crystal	space group	method	energy above the convex hull [meV/atom]	energy of cohesion [eV per atom]	electronic DOS g(EF) [per eV per atom]	unrenormalised electronic heat capacity coefficient [mJ/(mol K²)]	density [g/cm3]	formation enthalpy with spin-orbit coupling [eV per atom]
Mg5Pt2AgIn2	P4/mbm	r2SCAN	133	3.17	0.35	8.3	7.19	-0.397